Crystal	Symmetry	Case	Method	Paramagnet's gap by DMFT [eV]	Mass enhancement by DMFT	Electronic heat capacity coefficient γ by DMFT, per formula unit [mJ/(mol K²)]	Paramagnet's largest lasting local moment along one axis by DMFT [μB]	Largest instantaneous local moment along one axis by DMFT [μB]	measured
LiV2O4	#227	u: 2.5, j: 0.3, double counting: following, kelvin: 600	PBEsol+DMFT at 600 K with U = 2.5 eV and J = 0.3 eV, paramagnetic	0.0	2.0	60.7	0.8	1.61	LiV2O4 (spinel, Fd-3m): Sommerfeld coefficient = 420 mJ/(mol K²) (low-temperature heavy-fermion state)